DFT results

When Sr2MgCl6 in P21/c is calculated with r2SCAN+rVV10, the mean Bader basin volume (Sr) is 18.3 Å³, the mean Bader basin volume (Mg) is 5.3 Å³ and the mean Bader basin volume (Cl) is 30.3 Å³. When the potassium lead bromide K₂PbBr₄ in Cmmm, no. 65 is calculated with r2SCAN+rVV10, the mean Bader basin volume (K) is 22.0 Å³, the mean Bader basin volume (Pb) is 25.6 Å³ and the mean Bader basin volume (Br) is 43.9 Å³. We ran r2SCAN+rVV10 on FrCmS₂ in R3̄m, no. 166 and found that its mean Bader basin volume (Fr) is 39.1 Å³, its mean Bader basin volume (Cm) is 20.0 Å³ and its mean Bader basin volume (S) is 31.9 Å³. We ran r2SCAN on intermetallic W₇Mn in R3̄m, no. 166 and found that its mean Bader basin volume (W) is 16.1 Å³ and its mean Bader basin volume (Mn) is 11.7 Å³. We ran r2SCAN+rVV10 on ThPuBr5 in P21/m and found that its mean Bader basin volume (Th) is 23.6 Å³, its mean Bader basin volume (Pu) is 23.4 Å³ and its mean Bader basin volume (Br) is 32.3 Å³. We ran r2SCAN+rVV10 on RbKRu2S4 in C2 and found that its mean Bader basin volume (Rb) is 26.0 Å³, its mean Bader basin volume (K) is 21.4 Å³, its mean Bader basin volume (Ru) is 17.3 Å³ and its mean Bader basin volume (S) is 28.7 Å³. We ran r2SCAN on the nickel telluride Ni₃Te₄ in C2/m, no. 12 and found that its mean Bader basin volume (Ni) is 12.4 Å³ and its mean Bader basin volume (Te) is 26.4 Å³. We ran r2SCAN on the ytterbium palladium gold silicide Yb₂Pd₃AuSi₄ in P4̄m2, no. 115 and found that its mean Bader basin volume (Yb) is 15.6 Å³, its mean Bader basin volume (Pd) is 19.1 Å³, its mean Bader basin volume (Au) is 21.8 Å³ and its mean Bader basin volume (Si) is 15.7 Å³.